PtCa2Ge (space group P21/m) by DFT (r2SCAN) → states at the Fermi level 0.31 per eV per atom